Simulation summary

Sc3RhNi2 (space group P4/mmm) / rev-vdW-DF2 / near-Fermi-level density of states (DOS, window half-width ≈ 0.2 eV) 0.594 states/eV per atom
Co3Al4 (space group I4/mmm), +1.5% biaxial strain in the (001) plane / PBEsol / near-Fermi-level density of states (DOS, window half-width ≈ 0.2 eV) 0.677 states/eV per atom / electron spin polarization in an energy window around EF -31.17 % / maximum local spin moment 0.975 μ_B / magnetocrystalline anisotropy energy per unit volume (positive values favor an easy axis) -0.902 MJ/m³ / orbital moment m_orb of the most strongly magnetic element 0.042 μ_B / total energy per atom referenced to zero strain 3.302 meV atom⁻¹
Ge6Si3C (space group R3m), +1.2% biaxial strain in the (0001) plane / r²SCAN / near-Fermi-level density of states (DOS, window half-width ≈ 0.2 eV) 0.056 states/eV per atom / total energy per atom referenced to zero strain 3.473 meV atom⁻¹ / avg. in-plane stress (+ = tension) 2.354 GPa
NiPt₄Fe₄ (space group I4/mmm), P = 4 GPa / r²SCAN / near-Fermi-level density of states (DOS, window half-width ≈ 0.2 eV) 0.844 states/eV per atom / electron spin polarization in an energy window around EF -64.46 % / maximum local spin moment 3.100 μ_B
CrPbF₆ (space group R-3m) / WC / near-Fermi-level density of states (DOS, window half-width ≈ 0.2 eV) 0.735 states/eV per atom / electron spin polarization in an energy window around EF 100 % / maximum local spin moment 1.878 μ_B
Al₆Ag₂NiMo (space group Amm2), P = 9 GPa / LDA / near-Fermi-level density of states (DOS, window half-width ≈ 0.2 eV) 0.316 states/eV per atom
Ga₂Pd₂ScY (space group P-3m1) / MGGAC / near-Fermi-level density of states (DOS, window half-width ≈ 0.2 eV) 0.541 states/eV per atom
Ag4Zn5Al (space group P4/mmm), (101) surface, 11.0 Å film / BEEF-vdW / near-Fermi-level density of states (DOS, window half-width ≈ 0.2 eV) 0.270 states/eV per atom
Ni₆CrAs (space group P4/mmm) / MVS (remark: doubtful: the cells may be in different spin or electronic states, so their differences needn't come from the stated change) / near-Fermi-level density of states (DOS, window half-width ≈ 0.2 eV) 0.955 states/eV per atom / electron spin polarization in an energy window around EF 0.42 %
MnSeTe, atomically thin sheet, bilayer, parallel stacking, Se over Se / HSE06 / near-Fermi-level density of states (DOS, window half-width ≈ 0.2 eV) 0.289 states/eV per atom / electron spin polarization in an energy window around EF 76.10 % / maximum local spin moment 3.900 μ_B
InAgAu₂ (space group I-4m2), (1 0 0) surface, 8.2 Å thick layer / r2SCAN+SOC (remark: doubtful) / near-Fermi-level density of states (DOS, window half-width ≈ 0.2 eV) 0.360 states/eV per atom
Ga₅N₄Sb (space group Imm2), in the unit cell of Ga₅N₄As / TASK / near-Fermi-level density of states (DOS, window half-width ≈ 0.2 eV) 0.083 states/eV per atom
P₃Se₂S₂ (space group C2/m) / PBEsol / near-Fermi-level density of states (DOS, window half-width ≈ 0.2 eV) 0.324 states/eV per atom
Zn₇Sb (space group P-6m2) / OFR2 (remark: doubtful) / near-Fermi-level density of states (DOS, window half-width ≈ 0.2 eV) 0.388 states/eV per atom
Ga₃In₂N₃Sb₂ (space group R3m) / r²SCAN / near-Fermi-level density of states (DOS, window half-width ≈ 0.2 eV) 0.157 states/eV per atom
Ta₃GeN (space group Cmcm) / r²SCAN / near-Fermi-level density of states (DOS, window half-width ≈ 0.2 eV) 0.395 states/eV per atom